Calculated properties

According to r2SCAN0, Li2BeCl4 (Fd-3m) has a formation energy of -1.89 eV/atom. When Li2BeCl4 (phase not stated) is measured, the formation enthalpy is -1320 kJ/mol, or -1.9544 eV/atom (298 K).